Simulation summary

CoHfSi (Pnma, #62); r²SCAN; E_form of the lowest-energy stoichiometric antisite pair: 2.55 eV
F8Na2RbSn (P2/m, #10); r2SCAN shifted to the HSE06 gap; refractive index (589 nm, 9° from c): 1.36; refractive index at 589 nm for light polarized along b: 1.36; 589 nm index of refraction with vibration direction approximately normal to (100): 1.49